With r2SCAN+rVV10, we obtain for tetragonal MoSi2 (110) with a full-Heusler Co2MnAl (111) overlayer an interface separation energy of 4.51 J m-2, a d_min (film–substrate) of 2.16 Å and a ΔΦ (film relative to the substrate) of 0.00 eV. Calculations on holes in gamma-GaSe (space group R3m, no. 160) with HSE06 + spin-orbit coupling yield a Seebeck coefficient α for a doping density of 1e+18/cm³ at 900 K of 576 μV/K, a Seebeck coefficient α for a doping density of 1e+19/cm³ at 900 K of 378 μV/K, a Seebeck coefficient α for a doping density of 1e+20/cm³ at 900 K of 191 μV/K and a Seebeck coefficient α for a doping density of 1e+21/cm³ at 900 K of 58 μV/K.